Simulation summary

At the r²SCAN level, SrCaY2S4 [P2/m] shows an energy above the convex hull of 35 meV per atom, a crystal binding energy relative to isolated atoms of 5.32 eV atom⁻¹, a N(EF) of 0.34 per eV per atom, a Sommerfeld constant without mass enhancement of 6.48 mJ/(mol K²) and a volumetric mass density of 3.94 g/cm^3.
At the r²SCAN level, trigonal ZnIrAsO6 [#163] shows an energy above the convex hull of 70 meV per atom, a crystal binding energy relative to isolated atoms of 4.32 eV atom⁻¹, a N(EF) of 0.09 per eV per atom, a Sommerfeld constant without mass enhancement of 1.89 mJ/(mol K²), a volumetric mass density of 7.54 g/cm^3 and a formation energy with SOC of -1.165 eV atom⁻¹.
At the PBEsol+DMFT level, monoclinic NbV3Pd8 [#12] shows an electronic heat capacity coefficient of 29.65 mJ/(mol K²).
At the PBEsol+DMFT level, hexagonal NbS [#187] shows an electronic heat capacity coefficient of 3.682 mJ/(mol K²).
At the r2SCAN+rVV10 level, monoclinic SnTeSe4 [#10] shows a CV,m at 50 K of 64.2 J/(mol K), a CV,m at 100 K of 114.0 J/(mol K), a CV,m at 200 K of 139.2 J/(mol K), a CV,m at 298 K of 144.6 J/(mol K), a CV,m at 600 K of 148.2 J/(mol K) and a CV,m at 1000 K of 149.4 J/(mol K).
According to r²SCAN, monoclinic Pt7Ag4 [#12] has an energy above the convex hull of 26 meV per atom, a crystal binding energy relative to isolated atoms of 4.69 eV atom⁻¹, a N(EF) of 0.74 per eV per atom, a Sommerfeld constant without mass enhancement of 19.1 mJ/(mol K²), a volumetric mass density of 17.1 g/cm^3 and a formation energy with SOC of -0.021 eV atom⁻¹.
According to r2SCAN+U, monoclinic SrNiPuO6 [#15] has a S_vib(50 K) of 17.1 J/(mol K), a S_vib(100 K) of 54.0 J/(mol K), a S_vib(200 K) of 130.5 J/(mol K), a S_vib(298 K) of 195.3 J/(mol K), a S_vib(600 K) of 333.0 J/(mol K) and a S_vib(1000 K) of 442.8 J/(mol K).
At the r²SCAN level, rhombohedral Gd6BiO12 [#148] shows an energy above the convex hull of 4 meV per atom, a crystal binding energy relative to isolated atoms of 6.34 eV atom⁻¹, a N(EF) of 0.35 per eV per atom, a Sommerfeld constant without mass enhancement of 15.8 mJ/(mol K²), a volumetric mass density of 8.12 g/cm^3 and a formation energy with SOC of -3.132 eV atom⁻¹.
According to r2SCAN+rVV10, amorphous silicon-carbon-nitrogen-hydrogen (27 at.% Si, 48 at.% C, 10 at.% N and 15 at.% H, ρ = 2.221 g/cm³) (remark: a learned potential made the glass) has a vibrational entropy at 300 K of 1.088 k_B per atom and a vibrational zero-point energy of 145 meV per atom.
According to r²SCAN, tetragonal MnRh4AuGa2 [#123] has an energy above the convex hull of 102 meV per atom, a crystal binding energy relative to isolated atoms of 4.71 eV atom⁻¹, a N(EF) of 0.59 per eV per atom, a Sommerfeld constant without mass enhancement of 11.20 mJ/(mol K²), a volumetric mass density of 11.7 g/cm^3 and a formation energy with SOC of -0.450 eV atom⁻¹.
At the a learned potential, harmonic, on a structure that the potential relaxed and DFT didn't level, Gd3GaO6 [Cmc21] shows an edge ratio ν_high/ν_low of the lowest-lying vibrational band gap predicted by an ML potential (1 for a gapless spectrum) of 1.01, a zero-point energy from a machine-learned potential of 59.2 meV per atom and a vibrational contribution to the entropy at T = 298 K (ML potential) of 217 J/(mol K).
At the r²SCAN level, tetragonal Y4Mg3Ag [#123] shows an energy above the convex hull of 6 meV per atom, a crystal binding energy relative to isolated atoms of 3.22 eV atom⁻¹, a N(EF) of 0.81 per eV per atom, a Sommerfeld constant without mass enhancement of 15.28 mJ/(mol K²) and a volumetric mass density of 4.17 g/cm^3.